Calculated properties

1. ScCu2Al2 (space group I4/mmm): DFT (r2SCAN) EFG Vzz (Sc) 0.87 ×10²¹ V/m², η of the EFG at Sc 0.00, size of the Sc NMR quadrupolar coupling CQ 4.64 MHz, highest nuclear quadrupole resonance frequency of scandium 0.994 MHz